First-principles data

a-Zr₀.₃₆La₀.₂₆Si₀.₂₆Hf₀.₁₂O₁.₈₇ / r2SCAN+rVV10 (remark: a learned potential made the glass; this method failed its lab check; its conductivities tend to be low) / Allen-Feldman thermal conductivity (100 K): 0.394 W/(m K) / Allen-Feldman thermal conductivity (150 K): 0.538 W/(m K) / Allen-Feldman thermal conductivity (200 K): 0.641 W/(m K) / Allen-Feldman thermal conductivity (250 K): 0.712 W/(m K) / Allen-Feldman thermal conductivity (400 K): 0.828 W/(m K) / Allen-Feldman thermal conductivity (500 K): 0.864 W/(m K)
a-Ge₁₃Se₅₀Te₃₇ / r2SCAN+rVV10 (remark: a learned potential made the glass; this method failed its lab check; its conductivities tend to be low) / Allen-Feldman thermal conductivity (600 K): 0.131 W/(m K)